Simulation summary

r²SCAN gives Pt8CoMn2 [C2/m, #12] a V_zz(Mn) of -1.80 ×10²¹ V/m², an EFG asymmetry parameter η at the Mn site of 0.15, a magnitude of e²qQ/h at the Mn site of 14.4 MHz, a highest Mn NQR frequency of 4.30 MHz and a V_zz(Co) of 4.24 ×10²¹ V/m².
r²SCAN gives Al2Y6SiS14 [P3, #143] a V_zz(Si) of -0.23 ×10²¹ V/m² and an EFG asymmetry parameter η at the Si site of 0.00.
r²SCAN gives PtWZr2 [P4/mmm, #123] a V_zz(Zr) of 2.64 ×10²¹ V/m², an EFG asymmetry parameter η at the Zr site of 0.00, a magnitude of e²qQ/h at the Zr site of 11.3 MHz, a highest Zr NQR frequency of 3.38 MHz, a V_zz(W) of 20.4 ×10²¹ V/m² and an EFG asymmetry parameter η at the W site of 0.00.
r²SCAN gives CaMgZn17 [R3m] a V_zz(Ca) of 0.41 ×10²¹ V/m², an EFG asymmetry parameter η at the Ca site of 0.00, a magnitude of e²qQ/h at the Ca site of 0.409 MHz, a highest Ca NQR frequency of 0.088 MHz, a V_zz(Mg) of 0.29 ×10²¹ V/m² and an EFG asymmetry parameter η at the Mg site of 0.00.